First-principles data

the AgSbO3/LaGaO3 interface on LaGaO3(001) was studied in a dielectric-dependent hybrid + SOC (remark: this method failed a lab check: barrier for electrons), where its conduction-band offset (LaGaO3 minus AgSbO3) equals 3.997 eV.
Within HSE06 + SOC, the Ga0.8125Al0.1875N/Ga0.5Al0.5N interface on GaN(0001) is found to have a conduction-band offset (Ga0.5Al0.5N minus Ga0.8125Al0.1875N) of 0.363 eV, a calculated bandgap of Ga0.8125Al0.1875N of 3.572 eV and a calculated bandgap of Ga0.5Al0.5N of 4.121 eV.
CdTe/Zn0.375Cd0.625Te on CdTe(001) was studied in HSE06 + SOC, where its conduction-band offset (Zn0.375Cd0.625Te minus CdTe) equals 0.116 eV, its valence-band offset (CdTe minus Zn0.375Cd0.625Te) equals -0.0800 eV, its calculated bandgap of CdTe equals 1.27 eV and its calculated bandgap of Zn0.375Cd0.625Te equals 1.30 eV.
the InAs/InP0.8125As0.1875 interface on InAs(001) was studied in HSE06 + SOC, where its conduction-band offset (InP0.8125As0.1875 minus InAs) equals 0.372 eV, its valence-band offset (InAs minus InP0.8125As0.1875) equals 0.189 eV, its calculated bandgap of InAs equals 0.300 eV and its calculated bandgap of InP0.8125As0.1875 equals 0.860 eV.